- CaCeH5 (I41md, #109): r2SCAN electrons per atom (filled shells, Ce 5d) 2.0, band centre from the Fermi level (filled shells, Ce 5d) -3.81 eV, electrons per atom (filled shells, Ce 4f) 1.1, electrons per atom (filled shells, H 1s) 1.3, band centre from the Fermi level (filled shells, H 1s) -3.79 eV
- BiErS4Tl2 (P2/m, #10): r2SCAN+rVV10 electrons per atom (filled shells, Bi 6p) 2.1, electrons per atom (filled shells, S 3p) 4.7, band centre from the valence band top (filled shells, S 3p) -2.55 eV
- Mg2NiZn3 (R-3m, #166): r2SCAN electrons per atom (filled shells, Ni 3d) 9.1, band centre from the Fermi level (filled shells, Ni 3d) -1.67 eV, electrons per atom (filled shells, Zn 3d) 10, band centre from the Fermi level (filled shells, Zn 3d) -7.65 eV
- Al3Au2Ca2 (C2/m, #12): r2SCAN electrons per atom (filled shells, Au 5d) 9.6, band centre from the Fermi level (filled shells, Au 5d) -5.63 eV, electrons per atom (filled shells, Al 3p) 2.7, band centre from the Fermi level (filled shells, Al 3p) -3.05 eV
- Mg2NiPd9 (P4/mmm): r2SCAN electrons per atom (filled shells, Ni 3d) 8.7, band centre from the Fermi level (filled shells, Ni 3d) -1.92 eV, electrons per atom (filled shells, Pd 4d) 9.4, band centre from the Fermi level (filled shells, Pd 4d) -2.67 eV
- AsHgK (P63/mmc, #194): r2SCAN+rVV10 electrons per atom (filled shells, As 4p) 4.4, band centre from the Fermi level (filled shells, As 4p) -2.19 eV
- SrCaCuGeSi2 (Fmmm): r2SCAN electrons per atom (filled shells, Si 3p) 3.5, band centre from the Fermi level (filled shells, Si 3p) -2.80 eV
- K2NpMoO6 (I4/mmm): r2SCAN+U electrons per atom (filled shells, Mo 4d) 3.6, band centre from the valence band top (filled shells, Mo 4d) -3.76 eV, electrons per atom (filled shells, O 2p) 4.7, band centre from the valence band top (filled shells, O 2p) -3.35 eV
- CuHf2NaSe5 (Cmcm, #63): r2SCAN electrons per atom (filled shells, Cu 3d) 9.7, band centre from the valence band top (filled shells, Cu 3d) -2.57 eV, electrons per atom (filled shells, Hf 5d) 2.7, electrons per atom (filled shells, Se 4p) 4.7, band centre from the valence band top (filled shells, Se 4p) -3.02 eV
- Hf4Ni2AsP (Pm): r2SCAN electrons per atom (filled shells, As 4p) 3.8, band centre from the Fermi level (filled shells, As 4p) -4.51 eV, electrons per atom (filled shells, P 3p) 3.8, band centre from the Fermi level (filled shells, P 3p) -4.64 eV
- Pt4GeSi (P4/mmm): r2SCAN electrons per atom (filled shells, Si 3p) 2.8, band centre from the Fermi level (filled shells, Si 3p) -5.63 eV
- La2Ir3GaGe4 (P-4m2): r2SCAN electrons per atom (filled shells, Ge 4p) 2.7, band centre from the Fermi level (filled shells, Ge 4p) -3.72 eV
- La3Ni2RhPt6 (R-3m): r2SCAN electrons per atom (filled shells, La 5d) 2.2, band centre from the Fermi level (filled shells, La 5d) -3.23 eV, electrons per atom (filled shells, La 4f) 0.2, band centre from the Fermi level (filled shells, La 4f) -2.31 eV, electrons per atom (filled shells, Ni 3d) 8.8, band centre from the Fermi level (filled shells, Ni 3d) -1.69 eV
- Ca2LaRu (Cmcm, #63): r2SCAN+rVV10 electrons per atom (filled shells, La 5d) 2.5, band centre from the Fermi level (filled shells, La 5d) -1.74 eV, electrons per atom (filled shells, La 4f) 0.3, band centre from the Fermi level (filled shells, La 4f) -1.61 eV, electrons per atom (filled shells, Ru 4d) 7.7, band centre from the Fermi level (filled shells, Ru 4d) -1.81 eV
- Rb3S6Tl2U (C2/m, #12): r2SCAN+rVV10 electrons per atom (filled shells, Rb 4p) 6.0, band centre from the Fermi level (filled shells, Rb 4p) -10.71 eV, electrons per atom (filled shells, Tl 6s) 1.7, band centre from the Fermi level (filled shells, Tl 6s) -4.07 eV, electrons per atom (filled shells, Tl 6p) 1.1, electrons per atom (filled shells, U 6d) 2.9
- Y8GeSb5 (I-4): r2SCAN+rVV10 electrons per atom (filled shells, Y 4d) 2.1, band centre from the Fermi level (filled shells, Y 4d) -2.44 eV, electrons per atom (filled shells, Ge 4s) 1.4, band centre from the Fermi level (filled shells, Ge 4s) -8.49 eV, electrons per atom (filled shells, Ge 4p) 3.2, band centre from the Fermi level (filled shells, Ge 4p) -2.18 eV
- AgInLaPd (R3m, #160): r2SCAN electrons per atom (filled shells, La 5d) 2.1, band centre from the Fermi level (filled shells, La 5d) -2.23 eV, electrons per atom (filled shells, La 4f) 0.2, band centre from the Fermi level (filled shells, La 4f) -2.04 eV, electrons per atom (filled shells, Pd 4d) 9.3, band centre from the Fermi level (filled shells, Pd 4d) -3.00 eV
- Th2CuC2 (I4/mmm): r2SCAN electrons per atom (filled shells, Th 6d) 2.5, electrons per atom (filled shells, Th 5f) 0.5, band centre from the Fermi level (filled shells, Th 5f) -2.03 eV, electrons per atom (filled shells, Cu 3d) 9.5, band centre from the Fermi level (filled shells, Cu 3d) -3.73 eV, electrons per atom (filled shells, C 2p) 3.2
- Ba2Ir3CuSb4 (P-4m2): r2SCAN electrons per atom (filled shells, Ba 5p) 6.0, band centre from the Fermi level (filled shells, Ba 5p) -13.25 eV, electrons per atom (filled shells, Ir 5d) 8.3, band centre from the Fermi level (filled shells, Ir 5d) -2.44 eV, electrons per atom (filled shells, Cu 3d) 9.8, band centre from the Fermi level (filled shells, Cu 3d) -3.00 eV
- HfN5Zr5 (C2/m, #12): r2SCAN electrons per atom (filled shells, Hf 5d) 2.3, band centre from the Fermi level (filled shells, Hf 5d) -4.77 eV, electrons per atom (filled shells, Zr 4d) 2.6, band centre from the Fermi level (filled shells, Zr 4d) -3.29 eV, electrons per atom (filled shells, N 2p) 4.1, band centre from the Fermi level (filled shells, N 2p) -5.26 eV
- COZr6 (R32, #155): r2SCAN electrons per atom (filled shells, Zr 4d) 2.9, band centre from the Fermi level (filled shells, Zr 4d) -1.62 eV, electrons per atom (filled shells, C 2p) 3.3, band centre from the Fermi level (filled shells, C 2p) -3.18 eV, electrons per atom (filled shells, O 2p) 4.8, band centre from the Fermi level (filled shells, O 2p) -6.94 eV
- GaGePd2Sr (P4/nmm, #129): r2SCAN electrons per atom (filled shells, Ge 4s) 1.5, band centre from the Fermi level (filled shells, Ge 4s) -8.84 eV, electrons per atom (filled shells, Ge 4p) 3.1, band centre from the Fermi level (filled shells, Ge 4p) -3.05 eV
- HfTiMoCu (F-43m): r2SCAN electrons per atom (filled shells, Cu 3d) 9.6, band centre from the Fermi level (filled shells, Cu 3d) -3.63 eV
- C36H26Cl2N2O8 (P-1, #2): r2SCAN+rVV10 electrons per atom (filled shells, C 2p) 2.6, band centre from the valence band top (filled shells, C 2p) -5.13 eV, electrons per atom (filled shells, H 1s) 0.6, band centre from the valence band top (filled shells, H 1s) -6.32 eV, electrons per atom (filled shells, O 2p) 4.7, band centre from the valence band top (filled shells, O 2p) -3.55 eV
- AgGa2La8 (C2/m, #12): r2SCAN electrons per atom (filled shells, La 5d) 2.3, band centre from the Fermi level (filled shells, La 5d) -1.18 eV, electrons per atom (filled shells, La 4f) 0.1, band centre from the Fermi level (filled shells, La 4f) -0.82 eV, electrons per atom (filled shells, Ag 4d) 9.7, band centre from the Fermi level (filled shells, Ag 4d) -5.37 eV
- In5Rh6Zn (Cmmm, #65): r2SCAN electrons per atom (filled shells, Rh 4d) 8.5, band centre from the Fermi level (filled shells, Rh 4d) -2.55 eV, electrons per atom (filled shells, Zn 3d) 10, band centre from the Fermi level (filled shells, Zn 3d) -7.32 eV, electrons per atom (filled shells, In 5s) 1.0, band centre from the Fermi level (filled shells, In 5s) -7.03 eV
- In4NiPd (I4/mcm, #140): r2SCAN electrons per atom (filled shells, In 5p) 2.0, band centre from the Fermi level (filled shells, In 5p) -3.67 eV
- NaS2 (I-42d): r2SCAN electrons per atom (filled shells, S 3p) 4.5, band centre from the valence band top (filled shells, S 3p) -2.86 eV
- Ba3Cu2Ga2 (C2/m): r2SCAN electrons per atom (filled shells, Ga 4p) 2.9, band centre from the Fermi level (filled shells, Ga 4p) -1.47 eV
- Br4CdGaI (C2/m, #12): r2SCAN+rVV10 electrons per atom (filled shells, Cd 4d) 10, band centre from the valence band top (filled shells, Cd 4d) -8.02 eV, electrons per atom (filled shells, Ga 4s) 1.0, band centre from the valence band top (filled shells, Ga 4s) -7.59 eV, electrons per atom (filled shells, Ga 4p) 1.6, electrons per atom (filled shells, I 5p) 5.5
- Al2MgPd2Ti (P-3m1, #164): r2SCAN electrons per atom (filled shells, Ti 3d) 2.9, band centre from the Fermi level (filled shells, Ti 3d) -1.63 eV, electrons per atom (filled shells, Pd 4d) 9.3, band centre from the Fermi level (filled shells, Pd 4d) -3.81 eV, electrons per atom (filled shells, Al 3p) 2.5, band centre from the Fermi level (filled shells, Al 3p) -2.95 eV
- BiCa2F2 (I4/mmm, #139): r2SCAN electrons per atom (filled shells, Bi 6s) 1.9, band centre from the Fermi level (filled shells, Bi 6s) -10.68 eV, electrons per atom (filled shells, Bi 6p) 4.4, band centre from the Fermi level (filled shells, Bi 6p) -2.09 eV, electrons per atom (filled shells, F 2p) 5.8, band centre from the Fermi level (filled shells, F 2p) -7.45 eV